Q: What does EAM (force field) give for Au₂Cu₂Ni₅ (space group Immm)?
A: The unit cell volume is 223.0 Å³ and the number of formula units Z is 2.

Q: What does r²SCAN give for Al₂AsGaIn₂P₄ (space group Imm2)?
A: The unit cell volume (20 atoms) is 456.5 Å³.

Q: What does GGA-PBEsol give for Ca₃InPd₄ (space group Im-3m)?
A: The unit cell volume (Z = 2) is 310.8 Å³.

Task: estimate the r²SCAN result for Pb3HfTiO7 (space group I4mm).
Answer: unit cell volume 343.4 Å³ and number of atoms in the cell 24

Q: What does r2SCANh give for BiCdCu₁₅Ge₇S₃₂Zn₈ (space group P-4)?
A: The unit cell volume is 1224 Å³, the number of formula units Z is 1 and the volume per atom is 19.12 Å³.

Task: estimate the r²SCAN result for GeOs₄Si₃ (space group R3).
Answer: unit cell volume (hexagonal axes) 331.0 Å³, number of formula units Z 3 and volume per atom 13.79 Å³

Task: estimate the r²SCAN result for vaterite calcium carbonate (Ama2 model).
Answer: unit cell volume 245.0 Å³ and number of formula units Z 4

Task: estimate the GGA-PBEsol result for Cu₈Mo (space group I4/mmm).
Answer: unit cell volume 213.9 Å³ and number of formula units Z 2

Q: What does SevenNet-0 (machine-learned potential) give for zinc-blende GaSb (space group F-43m)?
A: The unit cell volume is 240.4 Å³ and the number of formula units Z is 4.

Task: estimate the vdW-DF-C09 result for C₂N₃Zr₅ (space group R-3m).
Answer: unit cell volume (hexagonal axes, Z = 3) 368.4 Å³

Q: What does rev-vdW-DF2 give for B₂F₈Pd (space group C2/m) (remark: doubtful)?
A: The unit cell volume (22 atoms) is 282.3 Å³ and the volume per atom is 12.83 Å³.

Q: What does DFT-LDA give for GePb (space group F-43m)?
A: The unit cell volume is 249.6 Å³ and the number of formula units Z is 4.

Task: estimate the r²SCAN result for spinel magnesium scandium sulfide.
Answer: unit cell volume 1210 Å³ and number of atoms in the cell 56

Q: What does DFT-LDA give for Se₅SnTe₃W₃ (space group P3m1)?
A: The unit cell volume is 272.3 Å³, the number of formula units Z is 1 and the volume per atom is 22.69 Å³.

Task: estimate the EAM (force field) result for AgAl3 (space group Pmmm).
Answer: unit cell volume 66.69 Å³ and number of formula units Z 1

Task: estimate the rVV10 result for SnZrSSe3 (space group P3m1).
Answer: unit cell volume (Z = 1) 153.9 Å³

Q: What does r²SCAN give for In₂N₅Y₃ (space group R-3m)?
A: The unit cell volume (hexagonal axes, Z = 3) is 413.8 Å³.

Task: estimate the SCAN result for CaMoO₆Pb₂ (space group Fm-3m).
Answer: unit cell volume 561.4 Å³ and number of formula units Z 4

Task: estimate the HSE result for B₂LiNbO₆ (space group R-3).
Answer: unit cell volume (hexagonal axes, 30 atoms) 298.5 Å³

Task: estimate the r²SCAN result for CIn₂Zr₂ (space group P-3m1).
Answer: unit cell volume (Z = 1) 96.65 Å³

Task: estimate the r²SCAN result for Ag₃Pt₆Rh (space group P3m1).
Answer: unit cell volume (Z = 1) 156.8 Å³

Task: estimate the DFT-LDA result for MgRh2 (space group Fd-3m).
Answer: unit cell volume 366.0 Å³ and number of formula units Z 8

Q: What does PET-OMat-S (machine-learned potential) give for BaHfInSi₂ (space group Cmmm)?
A: The unit cell volume (20 atoms) is 491.2 Å³.

Task: estimate the r²SCAN result for As₄KNi₄Y (space group P4/mmm).
Answer: unit cell volume 180.5 Å³, number of formula units Z 1 and volume per atom 18.05 Å³

Task: estimate the PET-OMat-S (machine-learned potential) result for Na₂S₃Sb₂Se (space group Pm).
Answer: unit cell volume 194.4 Å³ and number of formula units Z 1

Q: What does r²SCAN give for BaCaGe₂Zn₂ (space group P-3m1)?
A: The unit cell volume (6 atoms) is 146.2 Å³.

Task: estimate the r²SCAN result for CoPtW (space group Imm2).
Answer: unit cell volume (6 atoms) 82.98 Å³

Task: estimate the GGA-PBEsol result for PbWO5 (space group Pm).
Answer: unit cell volume (Z = 1) 97.16 Å³

Q: What does HSE give for Ag₄Al₅Cu (space group P-6m2)?
A: The unit cell volume is 161.3 Å³ and the number of formula units Z is 1.

Task: estimate the DFT-LDA result for W2Sn2SSe7 (space group Pm).
Answer: unit cell volume 292.1 Å³ and number of formula units Z 1

Q: What does r2SCAN+rVV10 give for SbSiTe4 (space group P-3)?
A: The unit cell volume is 2332 Å³ and the number of formula units Z is 12.

Q: What does GGA-PBEsol give for Bi₂Ca₂Mg₂O₉ (space group P-3c1)?
A: The unit cell volume is 392.1 Å³, the number of atoms in the cell is 30 and the volume per atom is 13.07 Å³.